formula & symmetry & case & theory & result \\
\hline
C15b Ni₄MgLa & - & - & PBEsol+DMFT at 600 K with a fixed double counting & magnetic ions' share of the states at the poorer edge of the gap by DMFT, taken as 0 if there is no gap or a wide band sets it 0.00 % \\
MnNbC & P4/nmm & double counting: fixed, bands: pbesol, kelvin: 600 & PBEsol+DMFT at 600 K with a fixed double counting & magnetic ions' share of the states at the poorer edge of the gap by DMFT, taken as 0 if there is no gap or a wide band sets it 0.00 % \\
VTi₂N₃ & P2/c & double counting: following, kelvin: 600 & PBEsol+DMFT at 600 K & magnetic ions' share of the states at the poorer edge of the gap by DMFT, taken as 0 if there is no gap or a wide band sets it 0.00 % \\
Co₂YSi & Pnma & double counting: fixed, bands: r2scan, kelvin: 600 & r2SCAN+DMFT at 600 K with a fixed double counting & magnetic ions' share of the states at the poorer edge of the gap by DMFT, taken as 0 if there is no gap or a wide band sets it 0.00 % \\
Nb₅Sr₄O₁₅ & C2/m & - & PBEsol+DMFT at 600 K & magnetic ions' share of the states at the poorer edge of the gap by DMFT, taken as 0 if there is no gap or a wide band sets it 0.00 % \\
Ti2MnNiGeSi & Pmn21 & double counting: fixed, bands: pbesol, kelvin: 600 & PBEsol+DMFT at 600 K with a fixed double counting & magnetic ions' share of the states at the poorer edge of the gap by DMFT, taken as 0 if there is no gap or a wide band sets it 0.00 % \\
SnMnF₆ & R3̄ & - & r2SCAN+DMFT at 600 K & magnetic ions' share of the states at the poorer edge of the gap by DMFT, taken as 0 if there is no gap or a wide band sets it 1 % \\
FeB-type YNi & Pnma & - & PBEsol+DMFT at 600 K with a fixed double counting & magnetic ions' share of the states at the poorer edge of the gap by DMFT, taken as 0 if there is no gap or a wide band sets it 0.00 % \\
V₃ScMg₂N₆ & C2/m & double counting: fixed, bands: pbesol, kelvin: 600 & PBEsol+DMFT at 600 K with a fixed double counting & magnetic ions' share of the states at the poorer edge of the gap by DMFT, taken as 0 if there is no gap or a wide band sets it 0.00 % \\
ThNi2 & P6/mmm & - & r2SCAN+DMFT at 600 K with a fixed double counting & magnetic ions' share of the states at the poorer edge of the gap by DMFT, taken as 0 if there is no gap or a wide band sets it 0.00 % \\
Heusler AlFeNi₂ & - & - & r2SCAN+DMFT at 600 K with a fixed double counting & magnetic ions' share of the states at the poorer edge of the gap by DMFT, taken as 0 if there is no gap or a wide band sets it 0.00 % \\
V2CoRu3GeAs & Pmm2 & double counting: fixed, bands: r2scan, kelvin: 600 & r2SCAN+DMFT at 600 K with a fixed double counting & magnetic ions' share of the states at the poorer edge of the gap by DMFT, taken as 0 if there is no gap or a wide band sets it 0.00 % \\
NiO & Fm3̄m & u: 11.0, double counting: following, bands: r2scan, kelvin: 600 & r2SCAN+DMFT at 600 K with U = 11 eV & magnetic ions' share of the states at the poorer edge of the gap by DMFT, taken as 0 if there is no gap or a wide band sets it 0.00 % \\
Ni₂Mg₅NaO₈ & Immm & double counting: fixed, bands: r2scan, kelvin: 600 & r2SCAN+DMFT at 600 K with a fixed double counting & magnetic ions' share of the states at the poorer edge of the gap by DMFT, taken as 0 if there is no gap or a wide band sets it 0.00 % \\
FeTa₂B₂ & P4/mbm & u: 4.0, double counting: fixed, bands: pbesol, kelvin: 600 & PBEsol+DMFT at 600 K with U = 4 eV and a fixed double counting & magnetic ions' share of the states at the poorer edge of the gap by DMFT, taken as 0 if there is no gap or a wide band sets it 0.00 % \\
Sn₃Ti₇H₂ & Cmmm & double counting: fixed, bands: r2scan, kelvin: 600 & r2SCAN+DMFT at 600 K with a fixed double counting & magnetic ions' share of the states at the poorer edge of the gap by DMFT, taken as 0 if there is no gap or a wide band sets it 0.00 % \\
MnTi₄N₂ & Cmcm & double counting: fixed, bands: r2scan, kelvin: 600 & r2SCAN+DMFT at 600 K with a fixed double counting & magnetic ions' share of the states at the poorer edge of the gap by DMFT, taken as 0 if there is no gap or a wide band sets it 0.00 % \\
Ti₂Cu₂BaKS₆ & Amm2 & double counting: fixed, bands: r2scan, kelvin: 600 & r2SCAN+DMFT at 600 K with a fixed double counting & magnetic ions' share of the states at the poorer edge of the gap by DMFT, taken as 0 if there is no gap or a wide band sets it 0.00 % \\
Pd₂MnMg & Pmma & double counting: fixed, kelvin: 600 & r2SCAN+DMFT at 600 K with a fixed double counting & magnetic ions' share of the states at the poorer edge of the gap by DMFT, taken as 0 if there is no gap or a wide band sets it 0.00 % \\
Heusler GaMnCo₂ & Fm3̄m & - & PBEsol+DMFT at 600 K with a fixed double counting & magnetic ions' share of the states at the poorer edge of the gap by DMFT, taken as 0 if there is no gap or a wide band sets it 0.00 %; mean lasting moment of the Mn atoms by DMFT 3.29 μB \\
PdKSb₂ & R3m & - & r2SCAN+DMFT at 600 K with a fixed double counting & magnetic ions' share of the states at the poorer edge of the gap by DMFT, taken as 0 if there is no gap or a wide band sets it 0.00 % \\
LuCo2Zn4 & I4/mmm & double counting: fixed, bands: r2scan, kelvin: 600 & r2SCAN+DMFT at 600 K with a fixed double counting & magnetic ions' share of the states at the poorer edge of the gap by DMFT, taken as 0 if there is no gap or a wide band sets it 0.00 % \\
NiPd6TlH2 & P4/mmm & double counting: fixed, bands: r2scan, kelvin: 600 & r2SCAN+DMFT at 600 K with a fixed double counting & magnetic ions' share of the states at the poorer edge of the gap by DMFT, taken as 0 if there is no gap or a wide band sets it 0.00 % \\
Ti8Ta18Mn & Im-3m & double counting: fixed, bands: r2scan, kelvin: 600 & r2SCAN+DMFT at 600 K with a fixed double counting & magnetic ions' share of the states at the poorer edge of the gap by DMFT, taken as 0 if there is no gap or a wide band sets it 0.00 % \\